Within r2SCAN+rVV10 shifted to the HSE06 gap, Sr3CdBr8 (space group C222) is found to have a refractive index at 589 nm (along a) of 1.75, a refractive index at 589 nm (along b) of 1.76 and a refractive index at 589 nm (along c) of 1.77.

Within r2SCAN+U shifted to the HSE06 gap, Li2UF6 (space group P-31m) is found to have a refractive index at 589 nm (across c) of 1.54 and a refractive index at 589 nm (along c) of 1.55.

Within r2SCAN shifted to the HSE06 gap, monoclinic TiSc4O4Se4 (space group C2/m, #12) is found to have a refractive index at 589 nm (along b) of 2.77, a refractive index at 589 nm (at 17° from c) of 2.95 and a refractive index at 589 nm (at 44° from a) of 3.29.

orthorhombic PbTlPSe4 (space group Pna2_1, #33) was studied in r2SCAN+rVV10 shifted to the HSE06 gap, where its refractive index at 589 nm (along a) equals 3.30, its refractive index at 589 nm (along b) equals 3.36 and its refractive index at 589 nm (along c) equals 3.38.